With r²SCAN, we obtain for Cs3AsO4 in Pnma a heat capacity per unit mass at constant volume and 298 K of 0.311 J/(g K).